Calculated properties

Se incorporated on the Br sublattice in tetragonal praseodymium oxybromide (PrOBr) (P4/nmm, tetragonal) was studied in HSE06 (remark: further charges may be stable; 4f levels left out), where its transition level above valence band (+3/+2) equals 0.38 eV, its transition level below conduction band (+3/+2) equals 5.15 eV, its transition level above valence band (+2/0) equals 0.70 eV, its transition level below conduction band (+2/0) equals 4.83 eV, its transition level above valence band (0/-1) equals 1.84 eV and its transition level below conduction band (0/-1) equals 3.69 eV. Holes in rhombohedral LuTe2Tl (R-3m, rhombohedral) was studied in r2SCAN + spin-orbit coupling (remark: The undoped crystal's own electrons and holes change the coefficient by 10 μV/K or more up to 10¹⁸ per cm³ at 900 K, and the second set's often at heavier doping and lower temperature too. Those values hang on the gap, and on giving electrons and holes the same relaxation time. r2SCAN usually makes a gap too narrow. HSE06 gives these bands a gap of 0.79 eV), where its Seebeck coefficient at 300 K (doping 1e+18 per cm³) equals 286 μV/K, its Seebeck coefficient at 300 K (doping 1e+19 per cm³) equals 116 μV/K and its Seebeck coefficient at 300 K (doping 1e+20 per cm³) equals 33 μV/K. Within an estimate of Ce³⁺'s light (r2SCAN+U ΔSCF and a learned potential's force constants), orthorhombic strontium lutetium oxide (SrLu2O4) (Pnma, orthorhombic) is found to have an estimated Stokes shift of Ce³⁺ of 0.31 eV and an estimated width of each of Ce³⁺'s two emission bands at 300 K of 233 meV. Zn incorporated on the Cu sublattice in orthorhombic Ca3CuPt3 (Cmcm, orthorhombic) (1/6 substitution) was studied in HSE06, where its density of states within about 0.4 eV of the Fermi level equals 0.295 states/eV per atom. Within optB86b-vdW, orthorhombic AsCoIrLaP (C222, orthorhombic) is found to have a density of states within about 0.2 eV of the Fermi level of 0.683 states/eV per atom. NaPuSn2Cl8 (P-1) was studied in HSE06, where its calculated least direct gap equals 3.32 eV. orthorhombic disilicon dinitride oxide (Si2ON2) (Cmc21, orthorhombic) was studied in r2SCANh, where its calculated band gap equals 6.44 eV. Within MACE-MPA-0+D3(BJ) (machine-learned potential), monoclinic S6SnTiZr (Cm, monoclinic) (ε_biax = +1.6% in the (001) plane) (remark: without LO-TO splitting) is found to have a highest zone-center phonon of 333 cm-1. monoclinic CrF6Ge2 (C2/c, monoclinic) was studied in r2SCAN+U+rVV10, where its calculated least direct gap slope with log volume equals -4.34 eV, its log moment slope with log volume equals -0.03 and its hydrostatic bulk modulus equals 9.5 GPa. Within r2SCAN, cubic AuPdSnY (F-43m, cubic) is found to have a states at the Fermi level per eV per atom of its element (Y 4d) of 0.52, a states at the Fermi level per eV per atom of its element (Pd 4d) of 0.18, a states at the Fermi level per eV per atom of its element (Au 5d) of 0.085, a states at the Fermi level per eV per atom of its element (Sn 5s) of 0.037 and a states at the Fermi level per eV per atom of its element (Sn 5p) of 0.34. Within HSE06, In3AlP2As2 (Amm2) (+0.5% uniaxial strain along [001]) is found to have a lattice constant a of 4.152 Å, a lattice constant b of 8.333 Å, a lattice constant c of 11.86 Å, a density of 4.723 g/cm³, a mean distance to the nearest neighbour of 2.499 Å and a shortest distance from P to its first shell of neighbours of 2.456 Å. Within r2SCAN+U, the (10-11) surface of Sc3VO6 (R-3) (ending in half a plane of V over O) is found to have an outer atoms move out from slab middle (V) of 0.05 Å. Interstitial Co in YCoO3 (Pnma) was studied in r2SCAN with HSE06 band edges (remark: further charges may be stable), where its unpaired electrons (charge +3) equals 0.00, its unpaired electrons (charge +2) equals 3 and its unpaired electrons (charge +1) equals 4. triclinic C11H19ClNNbOSi (P-1, triclinic) was studied in r2SCAN+rVV10, where its electron effective mass equals 22.00 m_e. Within r2SCAN, tetragonal Ga2Se2Te (I41md, tetragonal) (ε_biax = +1.5% in the (100) plane) (remark: without LO-TO splitting) is found to have a highest zone-center phonon of 282 cm-1. Within r2SCAN, tetragonal Ca2H7Rb3 (I4/mmm, tetragonal) is found to have a bulk over shear modulus of 1.37, a longitudinal sound speed of 4.20 km/s, a transverse sound speed of 2.55 km/s, a mean sound speed of 2.82 km/s, a Debye temperature of 309 K and a minimum lattice thermal conductivity of 0.70 W/(m K). Within rSCAN, Rb2Pt3Se4 (Fmmm) is found to have a hole mass (harmonic mean over directions) of 0.842 m_e. Within r2SCAN, tetragonal AuH5Na2 (I4mm, tetragonal) is found to have an energy above hull of 39 meV/atom, a cohesive energy of 2.31 eV/atom, a density of 4.15 g/cm³ and a formation energy with spin-orbit coupling of -0.169 eV/atom. Within r2SCAN, orthorhombic Cu3S2Te2V (Cmm2, orthorhombic) (remark: signs depend on the cell's orientation) is found to have an ions' part of the Pockels coefficient (r33) of -0.34 pm/V, an ions' part of the Pockels coefficient (r51) of 0.09 pm/V, an ions' part of the Pockels coefficient (r42) of -0.39 pm/V, an ions' part of the Pockels coefficient (r13) of 0.94 pm/V and an ions' part of the Pockels coefficient (r23) of -0.15 pm/V. Experimentally, GaS (P63/mmc) has a band gap of 2.59 eV (hexagonal, indirect). Within evGW0, beta-gallium(II) sulfide (P63/mmc, hexagonal) is found to have a calculated band gap of 2.71 eV. MnRhIr2 (I4/mmm) was studied in r2SCAN, where its plasma frequency equals 5.48 eV, its rms Fermi velocity equals 4.06 ×10⁵ m/s, its resistivity times mean free path equals 7.42 ×10⁻¹⁶ Ω m², its lowest plasma frequency equals 4.20 eV, its highest plasma frequency equals 6.02 eV and its resistivity times mean free path along best axis equals 6.36 ×10⁻¹⁶ Ω m². Holes in BaSrAg2As2 (P-3m1) was studied in HSE06 + spin-orbit coupling, where its Seebeck coefficient at 900 K (doping 1e+18 per cm³) equals 253 μV/K, its Seebeck coefficient at 900 K (doping 1e+19 per cm³) equals 294 μV/K and its Seebeck coefficient at 900 K (doping 1e+20 per cm³) equals 145 μV/K. tetragonal Cu3Ge4IrSr2 (P-4m2, tetragonal) was studied in r2SCAN, where its states at the Fermi level equals 0.42 per eV per atom. Within PBEsol, tetragonal CoRh8 (I4/mmm, tetragonal) (at 6 GPa) is found to have a magnetic moment of 0.15 μB/atom. Within r2SCAN, orthorhombic B2InNbO6 (Pmn21, orthorhombic) is found to have an electron effective mass of 0.86 m_e. Within r2SCAN, MgPt2RhO6 (Cmmm) is found to have a cohesive energy with spin-orbit coupling of 4.59 eV/atom. Within r2SCAN, the (2 1 0) face of cubic Mg8Rh4Sr3 (Fm-3m, cubic) (remark: perhaps lowered by a distortion) is found to have a surface energy of 0.78 J/m2. Within r2SCAN+U, tetragonal CaFeO10Si4 (P4/ncc, tetragonal) is found to have an energy above hull of 15 meV/atom and a density of 2.95 g/cm³. orthorhombic CuO6Pd3 (Cmmm, orthorhombic) was studied in r2SCAN, where its log moment slope with log volume equals -0.10 and its hydrostatic bulk modulus equals 199 GPa. Within r2SCAN, orthorhombic BaMg4Zn2 (Cmmm, orthorhombic) is found to have a permittivity at 633 nm (ε1) of -14 and a permittivity at 633 nm (ε2) of 12. monoclinic Cd2Na3O6Os (C2/m, monoclinic) was studied in HSE06, where its calculated band gap equals 2.51 eV. Within HSE06, orthorhombic Sn4SrTe5 (Immm, orthorhombic) is found to have a calculated band gap of 0.69 eV.